How well do first-principles methods describe alpha-Mg3Bi2?

### Entropy at 300 K
| source | value | notes |
|---|---|---|
| DFT (PBEsol) | 209.1 J/(K mol Mg3Bi2) | calculated |
| PET-OMAD-S (machine-learned potential) | 209.8 J/(K mol Mg3Bi2) | calculated |
| experiment | 191.9 J/(mol K) | standard entropy, 298 K |
| experiment | 45.85 cal/(mol K) | standard entropy, 298 K |